Computed values

## InGa₂P₃ (space group Cmc2₁)
r2SCAN+rVV10 results
magnetic moment: 0.00 μB/formula unit

## Pb3NiRhO6 (space group R-3c)
PBE+U results
remark: another spin order may be lower
magnetic moment: 1.00 μB/formula unit

## RbAgH₂ (space group I-42d)
r²SCAN results
magnetic moment: 0.00 μB/formula unit

## CoTe (space group P4/nmm)
LDA results
magnetic moment: 0.00 μB/formula unit